Sr<sub>4</sub>CaO(O<sub>2</sub>)<sub>4</sub> [I4/mmm]
functional: HSE
electronic permittivity: 3.05
lowest optical vibration at Γ: 53 cm⁻¹
highest vibration at Γ, with the longitudinal shift: 1024 cm⁻¹

Co<sub>2</sub>SiO<sub>4</sub> [I-42d], kelvin: 600
functional: PBEsol+DMFT at 600 K, paramagnetic
gap of the paramagnet by DMFT: 4.2 eV
paramagnet's largest lasting local moment along one axis by DMFT: 2.9 μB
largest instantaneous local moment along one axis by DMFT: 2.90 μB

Tl<sub>2</sub>HgF<sub>4</sub> [I4/mmm]
functional: HSE
theoretical band gap: 3.7 eV

Li<sub>3</sub>TiSbO<sub>6</sub> [C2]
functional: r²SCAN
formation energy: -2.4 eV/atom

Sr<sub>2</sub>Lu<sub>2</sub>S<sub>5</sub> [C2/m]
functional: r²SCAN+rVV10
magnetic moment: 0.0 μB/atom

CdTiTeO<sub>6</sub> [P2<sub>1</sub>]
functional: r²SCAN
volume: 12 Å³/atom

Sr3Cr2Re2O12 [R3m]
functional: r²SCAN
volume: 12 Å³/atom

2H-PbI<sub>2</sub> [P-3m1], two-dimensional structure, N = 3 layers
functional: PBE+D3(BJ)
cleavage energy: 0.2 J/m2